{"compound": "La₂Zn₁₇ intermetallic", "space_group": "R3̄m, #166", "method": "r2SCAN meta-GGA", "400–700 nm absorption cross section per volume of a sphere in water in the small-particle limit [μm²/μm³]": 9.8, "700–1350 nm absorption cross section per volume of a sphere in water in the small-particle limit [μm²/μm³]": 3.5}
{"compound": "MgAu5Zn", "space_group": "P4/mmm", "method": "r2SCAN meta-GGA", "400–700 nm absorption cross section per volume of a sphere in water in the small-particle limit [μm²/μm³]": 24, "700–1350 nm absorption cross section per volume of a sphere in water in the small-particle limit [μm²/μm³]": 1.6}
{"compound": "strontium rhodium carbide (Sr₂RhC₂)", "space_group": "P3̄m1, #164", "method": "r2SCAN meta-GGA", "400–700 nm absorption cross section per volume of a sphere in water in the small-particle limit [μm²/μm³]": 19, "700–1350 nm absorption cross section per volume of a sphere in water in the small-particle limit [μm²/μm³]": 10}
{"compound": "Ca₅RhAg₄ intermetallic", "space_group": "P4/mmm, #123", "method": "r2SCAN meta-GGA", "400–700 nm absorption cross section per volume of a sphere in water in the small-particle limit [μm²/μm³]": 46, "700–1350 nm absorption cross section per volume of a sphere in water in the small-particle limit [μm²/μm³]": 5.3}
{"compound": "Ba₄MgZn intermetallic", "space_group": "P4/mmm, #123", "method": "r2SCAN meta-GGA", "400–700 nm absorption cross section per volume of a sphere in water in the small-particle limit [μm²/μm³]": 38, "700–1350 nm absorption cross section per volume of a sphere in water in the small-particle limit [μm²/μm³]": 7.9}
{"compound": "GdNiSn intermetallic", "space_group": "Pnma, #62", "method": "r2SCAN meta-GGA", "400–700 nm absorption cross section per volume of a sphere in water in the small-particle limit [μm²/μm³]": 16, "700–1350 nm absorption cross section per volume of a sphere in water in the small-particle limit [μm²/μm³]": 7.0}
{"compound": "CaLa₂Cu intermetallic", "space_group": "P4/mmm, #123", "method": "r2SCAN meta-GGA", "400–700 nm absorption cross section per volume of a sphere in water in the small-particle limit [μm²/μm³]": 31, "700–1350 nm absorption cross section per volume of a sphere in water in the small-particle limit [μm²/μm³]": 6.2}
{"compound": "Ag2CdSnS4", "space_group": "Pm", "method": "r²SCAN+rVV10", "400–700 nm absorption cross section per volume of a sphere in water in the small-particle limit [μm²/μm³]": 5.1, "700–1350 nm absorption cross section per volume of a sphere in water in the small-particle limit [μm²/μm³]": 2.1}
{"compound": "titanium tantalum boride (TiTaB)", "space_group": "Cmcm, #63", "method": "r2SCAN meta-GGA", "400–700 nm absorption cross section per volume of a sphere in water in the small-particle limit [μm²/μm³]": 14, "700–1350 nm absorption cross section per volume of a sphere in water in the small-particle limit [μm²/μm³]": 6.3}
{"compound": "BaRhIn₅ intermetallic", "space_group": "P4/mmm, #123", "method": "r2SCAN meta-GGA", "400–700 nm absorption cross section per volume of a sphere in water in the small-particle limit [μm²/μm³]": 19, "700–1350 nm absorption cross section per volume of a sphere in water in the small-particle limit [μm²/μm³]": 3.8}
{"compound": "Ca₂MgIn₂ intermetallic", "space_group": "P4/mbm, #127", "method": "r2SCAN meta-GGA", "400–700 nm absorption cross section per volume of a sphere in water in the small-particle limit [μm²/μm³]": 30, "700–1350 nm absorption cross section per volume of a sphere in water in the small-particle limit [μm²/μm³]": 5.6}
{"compound": "PaPuP2", "space_group": "R-3m", "method": "r2SCAN meta-GGA", "400–700 nm absorption cross section per volume of a sphere in water in the small-particle limit [μm²/μm³]": 13, "700–1350 nm absorption cross section per volume of a sphere in water in the small-particle limit [μm²/μm³]": 7.4}
{"compound": "La₂Ni₂Ru intermetallic", "space_group": "C2/c, #15", "method": "r2SCAN meta-GGA", "400–700 nm absorption cross section per volume of a sphere in water in the small-particle limit [μm²/μm³]": 12, "700–1350 nm absorption cross section per volume of a sphere in water in the small-particle limit [μm²/μm³]": 3.8}
{"compound": "manganese zinc germanide (Mn₂ZnGe)", "space_group": "P4/mmm, #123", "method": "r2SCAN meta-GGA", "400–700 nm absorption cross section per volume of a sphere in water in the small-particle limit [μm²/μm³]": 13, "700–1350 nm absorption cross section per volume of a sphere in water in the small-particle limit [μm²/μm³]": 4.9}
{"compound": "WRu2Ir", "space_group": "Amm2", "method": "r2SCAN meta-GGA", "400–700 nm absorption cross section per volume of a sphere in water in the small-particle limit [μm²/μm³]": 5.9, "700–1350 nm absorption cross section per volume of a sphere in water in the small-particle limit [μm²/μm³]": 3.3}
{"compound": "Hf₅PtZn₄ intermetallic", "space_group": "P4/mmm, #123", "method": "r2SCAN meta-GGA", "400–700 nm absorption cross section per volume of a sphere in water in the small-particle limit [μm²/μm³]": 15, "700–1350 nm absorption cross section per volume of a sphere in water in the small-particle limit [μm²/μm³]": 4.5}